{"formula": "SiC", "sg": "P3m1", "case": "interstitial Si", "xc": "r2SCAN with HSE06 band edges", "remark": "further charges may be stable", "transition level above valence band (+4/+2) [eV]": 1.05, "transition level below conduction band (+4/+2) [eV]": 1.58, "transition level above valence band (+2/+1) [eV]": 2.43, "transition level below conduction band (+2/+1) [eV]": 0.20, "transition level above valence band (+1/0) [eV]": 2.53, "transition level below conduction band (+1/0) [eV]": 0.10}
{"formula": "Au2HfTe3", "sg": "C2/m", "xc": "r2SCAN+rVV10", "mean electron effective mass [m_e]": 0.51}
{"formula": "AgInTeSe", "sg": "I2_12_12_1", "xc": "r2SCAN+rVV10", "highest mode slope [cm-1/GPa]": 6.2, "highest mode Gruneisen parameter": 1.50, "least Gruneisen parameter of modes from 50 cm-1": -1.1, "bulk modulus [GPa]": 48}
{"formula": "Tl3Sc3TiSe8", "sg": "R-3m", "xc": "r2SCAN+rVV10", "mean Bader basin volume (Tl) [Å³]": 29.7, "mean Bader basin volume (Sc) [Å³]": 10.7, "mean Bader basin volume (Ti) [Å³]": 10.0, "mean Bader basin volume (Se) [Å³]": 32.1}
{"formula": "Ce2Ir3Ge5", "sg": "Ibam", "xc": "r2SCAN", "electrons per atom (filled shells, Ge 4s)": 1.3, "band centre from the Fermi level (filled shells, Ge 4s) [eV]": -9.18, "electrons per atom (filled shells, Ge 4p)": 2.7, "band centre from the Fermi level (filled shells, Ge 4p) [eV]": -3.78}
{"formula": "Cs2KPdCl5F", "sg": "Cm", "case": "constrained to the Rb2KPdCl5F lattice", "xc": "PBEsol", "lowest optical phonon at the zone centre (negative if imaginary) [cm⁻¹]": 44.93}
{"formula": "ScAl7N8", "sg": "Cm", "case": "Al on the N site, Wyckoff position 4b at (0.03, 0.26, 0.18), most favourable chemical potential limit for the defect", "xc": "r2SCAN with HSE06 band edges", "remark": "further charges may be stable", "formation energy with Fermi level at valence band top (charge +4) [eV]": -4.98, "formation energy with Fermi level at valence band top (charge +3) [eV]": -2.80, "formation energy with Fermi level at valence band top (charge +2) [eV]": -0.05, "formation energy with Fermi level at valence band top (charge +1) [eV]": 3.05, "formation energy with Fermi level at valence band top (charge 0) [eV]": 6.58, "formation energy with Fermi level at valence band top (charge -1) [eV]": 11.72}
{"formula": "BaAg2GeSeS3", "sg": "Cm", "xc": "r2SCAN+rVV10", "electron density of states mass [m_e]": 0.22, "effective density of conduction states at 300 K [per cm³]": 2.6e+18, "distance to the next conduction band [eV]": 1.96, "hole mass [m_e]": 0.53, "hole density of states mass [m_e]": 0.54, "effective density of valence states at 300 K [per cm³]": 9.9e+18}